First-principles data

Within HSE06, ZrSn2Se5Te (P3m1, #156) is found to have a calculated bandgap of 0.00 eV.
GaNi6B2 (Immm, #71) was studied in r2SCAN, where its intensity reflection coefficient at 450 nm equals 54 %, its intensity reflection coefficient at 550 nm equals 61 %, its intensity reflection coefficient at 633 nm equals 62 % and its intensity reflection coefficient at 650 nm equals 61 %.
Al8Pd3La3 (Immm, #71) was studied in r2SCAN, where its elastic stiffness constant C44 equals 55.3 GPa, its elastic stiffness constant C55 equals 62.3 GPa and its elastic stiffness constant C66 equals 65.2 GPa.
Within PBEsol+U+SOC, MnUBa2O6 (Fm-3m, #225) is found to have a maximum site-projected spin moment of 3.682 μB and a largest orbital moment magnitude on any atom of 0.918 μB.
Zn2GeSiAs4 (I-42m, #121) was studied in r2SCAN, where its elastic stiffness constant C11 equals 113 GPa, its elastic stiffness constant C12 equals 52.7 GPa, its elastic stiffness constant C13 equals 52.4 GPa, its elastic stiffness constant C33 equals 119 GPa, its elastic stiffness constant C44 equals 57.5 GPa and its elastic stiffness constant C66 equals 59.6 GPa.
MnFr2Cl6 (Fm-3m, #225) was studied in MGGAC, where its CBM effective mass equals 1.54 mₑ.
Within r2SCAN, NiRuBaO6 (P312, #149) is found to have a min. optical phonon freq. at Γ (imag. as negative) of 89.59 cm-1.
TaCs3Se4 (Pnma, #62) was studied in r²SCAN+rVV10 shifted to the HSE06 gap, where its direct-transition absorption onset at α = 1 × 10⁴ cm⁻¹ equals 3.42 eV, its calculated onset–gap separation (E_onset − E_gap) equals 0.11 eV, its direct-transition absorption onset at α = 10 × 10⁴ cm⁻¹ equals 3.58 eV, its direct absorption coefficient at 589 nm equals 0.00 per μm and its ideal solar conversion efficiency of a 0.5 micron thick PV cell without phonon-assisted absorption equals 1.6 %.
Within r2SCAN, the (001) surface of Bi2Te2O5(TeO3)2 (P21/c) (ending in O over half a plane of Te4O2 and O) is found to have an isotropic surface stress f (tensile positive) of 0.3 N/m.
Within r²SCAN+rVV10, VRhTe4 (P2/m, #10) is found to have an energy of exfoliation of 26.2 meV Å⁻², a per-atom exfoliation energy of 111 meV/atom, an interlayer binding energy without relaxation of the isolated layer of 35.5 meV Å⁻², an exfoliation energy relative to a lower-energy bulk stacking of 26.8 meV Å⁻² and a single-layer electronic density of states at the Fermi energy of 0.49 per eV per atom.
Ba7HfB6O18 (R-3, #148) was studied in r2SCAN, where its bulk modulus equals 58.0 GPa.
Within r2SCAN, YCuGa6 (P4/mmm) is found to have a real relative permittivity (n² − k²) at 633 nm of -2.8 and an ε2 at 633 nm of 27.
Within PBEsol, MnTl2BrCl5 (I4mm, #107) is found to have a calculated bandgap of 0.84 eV.
Within HSE06, the (0001) surface of TeSe2 (R-3m) (ending in Se over Te, from the bulk band edges) is found to have a valence band maximum below the vacuum level of 5.68 eV.
S 2p3/2 core electrons in AlPS4 (P-42c, #112) was studied in HSE06, where its EB referred to the valence-band maximum (VBM) equals 160.75 eV.
Titanium substituting for niobium in NbK3Se4 (Pnma, #62) was studied in r²SCAN+rVV10 with HSE06 band edges (remark: further charges may be stable), where its photoluminescence linewidth at 300 K for recombination of a conduction-band electron with the defect in charge state 0 equals 0.42 eV.
Fr2SiS3 (C2/m, #12) was studied in HSE06, where its calculated minimum direct energy gap equals 4.01 eV, its calculated band gap including spin-orbit coupling equals 3.96 eV and its calculated smallest same-k valence-to-conduction gap with SOC equals 3.99 eV.
Phosphorus substituting for silicon in GaLiSi2O6 clinopyroxene (C2/c, #15) (Δμ at the growth limit of lowest defect ΔHf) was studied in r²SCAN with HSE06 band edges (remark: The perfect crystal gains by a distortion that a defect or a carrier set off in another calculation, so it is probably unstable at 0 K, and these numbers are for the undistorted form), where its formation energy with the Fermi level at midgap equals 0.14 eV.
La2PdAl4Ge2 (I4/mmm) was studied in r2SCAN, where its Al 3p orbital occupancy per atom equals 1.9, its Al 3p-band center vs. EF (occupied states) equals -3.91 eV, its Ge 4s orbital occupancy per atom equals 1.3, its Ge 4s-band center vs. EF (occupied states) equals -8.57 eV, its Ge 4p orbital occupancy per atom equals 2.8 and its Ge 4p-band center vs. EF (occupied states) equals -2.76 eV.
Within r2SCAN, In on Al's site in amorphous Zr2Al2O7 (mean over sites) (remark: the same calculation in HSE06 failed its lab check; a learned potential made the glass) is found to have a (+/0) CTL above the VBM of 0.13 eV, a (0/−) CTL above the VBM of 3.92 eV, a (−/2−) CTL above the VBM of 3.09 eV and a (0/2−) CTL above the VBM of 3.51 eV.
Within r2SCAN, InNi6La12 (Im-3, #204) is found to have a modulus of elasticity in shear of 12.7 GPa, a Young's modulus of elasticity of 34.5 GPa, a Poisson's coefficient ν of 0.36, a crystallographic density Dx of 6.63 g/cm³, a bulk modulus of 41.1 GPa and a universal elastic anisotropy index of 0.22.
Within r2SCAN, SrAlON (Pca21) (at 600 K) is found to have a lattice contribution to the thermal conductivity along a within one grain of size 100 nm of 2.0 W m-1 K-1, a lattice thermal conductivity κL of an individual 100 nm crystallite along the b axis of 1.4 W m-1 K-1 and a c-axis lattice thermal conductivity of a single 100 nm grain of 2.5 W m-1 K-1.
Within r2SCAN, C5A3 (Al6Ca5O14) is found to have an ε_inf of 2.92, a lattice contribution to the static dielectric constant of 6.66, a real part of the refractive index of 1.71, a double refraction of 0.006, an electronic zero-frequency reflectivity R(0) of 0.068 and an electronic part of the polarisability (αel) of 29.6 Å³ per formula unit.
Within r2SCAN, ZrGaLaO5 (C2/c, #15) is found to have an average Bader volume of La of 19.1 Å3, an average Bader volume of Ga of 8.9 Å3, an average Bader volume of Zr of 10.0 Å3 and an average Bader volume of O of 14.8 Å3.
USb2O6 (C2/m, #12) was studied in GW (G0W0@r²SCAN), where its VBM quasiparticle weight Z equals 0.78 and its CBM quasiparticle weight Z equals 0.68.
CdLiCl3 (P21/m, #11) was studied in r²SCAN+rVV10 shifted to the HSE06 gap, where its n∞ equals 1.79, its ε_inf equals 3.20, its index of refraction at 589 nm equals 1.82, its optical anisotropy Δn in the long-wavelength limit equals 0.029, its birefringence at 589 nm equals 0.032 and its V-number equals 40.
Within r²SCAN+rVV10, cubic LiI(100) on top of hexagonal Na3As(0001) is found to have a work of interfacial separation of 0.37 J m-2, a minimum interfacial distance of 2.52 Å and an interfacial dipole of 0.89 eV.
In2AlMoO6 (R3) was studied in r²SCAN+U, where its Pugh ratio (K/G) equals 2.29, its vl equals 6.86 km s⁻¹, its transverse speed of sound equals 3.60 km s⁻¹, its vm equals 4.03 km s⁻¹, its Debye temperature θD equals 534 K and its minimum lattice contribution to the thermal conductivity equals 1.6 W m-1 K-1.
Al12RhIr3 (Imm2, #44) was studied in r2SCAN, where its E_f equals -0.75 eV/atom.
Within HSE06, the (010) surface of Sr4PtZr3O12 (P-1) (ending in O over O and SrO, from the bulk band edges) is found to have a valence band maximum below the vacuum level of 6.57 eV.
Within BLYP, D022 Ni3V (I4/mmm, #139) is found to have an E_f of -0.24 eV/atom.
Within r2SCAN, PdNi2Mo (Pmmm, #47) is found to have a L* (CIELAB colour) of 85, a color coordinate a* of -1, a CIE 1976 b* coordinate of -3 and a CIELAB chroma C* of 3.